orthorhombic FeCe2O5 (Pnma, #62) by r2SCAN+U => volume of the unit cell 462.7 Å³, number of atoms in the cell 32
orthorhombic ZnMg4O5 (Immm, #71) by DFT (LDA) => volume of the unit cell 181.9 Å³, number of formula units Z 2